Computed values

Task: estimate the r2SCAN+rVV10 result for AgSbSe (Pnma).
Answer: cell volume V (12 atoms) 346.6 Å³